crystal; symmetry; functional; result
Zn2SSe; Pmn21; Stillinger-Weber (force field); "cell volume 171.3 Å³; number of formula units Z 2"
Ag2GeMgTe4; C2, no. 5; MACE-MPA-0 (machine-learned potential); "unit cell volume (Z = 2) 530.6 Å³; volume per atom 33.16 Å³"
CHf2N3Ti4; C2, no. 5; r2SCAN meta-GGA; "unit cell volume 250.5 Å³; number of atoms in the cell 20; volume per atom 12.52 Å³"
rhombohedral Sb2Se3; R-3m; r2SCAN+rVV10; "volume of the unit cell (hexagonal axes) 407.7 Å³; number of formula units Z 3"